First-principles data

* Al5Ga3P6Sb2 [Cm]: HLE17 hole conductivity effective mass (directional harmonic mean) 0.299 m₀
* NiAu2F8 [P21/c], (010) surface, top layer F, then AuF2 (out of AuF3), F (out of AuF3) and Ni: r2SCAN+U energy of occupied surface states above the valence band maximum 0.66 eV, half the trace of the surface stress tensor (tensile positive) -0.2 N/m
* KEu2Si4O10F [P21/c]: r²SCAN mean atoms-in-molecules (AIM) basin volume for K 20.6 Å³, mean atoms-in-molecules (AIM) basin volume for Eu 19.4 Å³, mean atoms-in-molecules (AIM) basin volume for Si 2.8 Å³, mean atoms-in-molecules (AIM) basin volume for O 17.3 Å³, mean atoms-in-molecules (AIM) basin volume for F 15.2 Å³
* NiMoO4 [Cmcm], (110) surface, 14.1 Å film: optB88-vdW (remark: doubtful) E_vac − E_CBM 4.98 eV
* Ba4N2FBr [R-3m]: r2SCAN+SOC theoretical E_gap 1.24 eV
* Cu2PdSiS4 [I-42m]: r²SCAN imaginary part of the interband dielectric function at 3 eV 0.30, imaginary part of the interband dielectric function at 5 eV 9.2
* La3Ge3Cl2 [C2/m], valence-band holes: HSE06+SOC thermoelectric power (TEP) at room temperature with doping of 1e+18 per cubic centimetre -8 μV/K, thermoelectric power (TEP) at room temperature with doping of 1e+19 per cubic centimetre -8 μV/K, thermoelectric power (TEP) at room temperature with doping of 1e+20 per cubic centimetre -7 μV/K, thermoelectric power (TEP) at room temperature with doping of 1e+21 per cubic centimetre -14 μV/K
* tetragonal bismuth titanate: r2SCAN+SOC intrinsic Seebeck coefficient at 900 K -278 μV/K
* La12Co5Rh [C2/m]: r2SCAN+rVV10 plasma frequency 2.72 eV, Fermi-surface rms average of vF 2.98 ×10⁵ m/s, bulk resistivity × electron mean free path 21.4 ×10⁻¹⁶ Ω m², minimum unscreened plasma frequency 2.10 eV, ħω_p (max) 2.99 eV, product of resistivity and electron mean free path along the most favourable axis 18.3 ×10⁻¹⁶ Ω m²
* HgCd2Te3 [Cc]: Boltzmann equation in r2SCAN+rVV10 ratio of largest to smallest principal lattice thermal conductivity at room temperature from the phonon Boltzmann equation at the r²SCAN level 1.18, lattice thermal conductivity along the least conductive direction at room temperature (BTE, r2SCAN) 0.80 W/mK, mean relative phonon linewidth at room temperature (BTE, r2SCAN) 5.03 %, r2SCAN BTE lattice thermal conductivity at room temperature, averaged over x, y and z 0.88 W/mK
* Sr2CuAg2 [C2/m]: r²SCAN theoretical E_gap 0.00 eV
* YTaN2 [Pnma]: r²SCAN Y 4d PDOS at EF (states/eV/Y atom) 0.059, Ta 5d PDOS at EF (states/eV/Ta atom) 0.23, N 2p PDOS at EF (states/eV/N atom) 0.042
* Nb3Mo2 [I4/mmm]: r²SCAN CIE L* 82, a* (CIELAB colour) 1, b* (CIELAB color) 0.00, colour coordinate C* (CIELAB) 1
* Zn2GeSiP4 [I-4]: r²SCAN highest longitudinal-optic (LO) polar mode frequency 487 1/cm
* Lu4SnC2Sb [P-6m2]: r²SCAN cell volume per atom 20.3 A^3/atom
* Ag3Pt5 [Amm2]: MACE-MPA-0 (machine-learned potential) cell volume per atom 16.3 A^3/atom